DFT results

We ran SevenNet-0+D3(BJ) (machine-learned potential) on Ca₂HfThBr₁₂ (space group Pmm2) and found that its unit cell volume (16 atoms) is 454.7 Å³.
We ran r2SCAN+D3(BJ) on ZrSn2S6 (space group C2/m) and found that its unit cell volume is 414.5 Å³, its number of atoms in the cell is 18 and its volume per atom is 23.03 Å³.
We ran optB88-vdW on cadmium tin phosphide chalcopyrite and found that its unit cell volume (16 atoms) is 417.1 Å³.
We ran HSE06 on CuAlTeS (space group Cc) and found that its unit cell volume (Z = 4) is 364.2 Å³.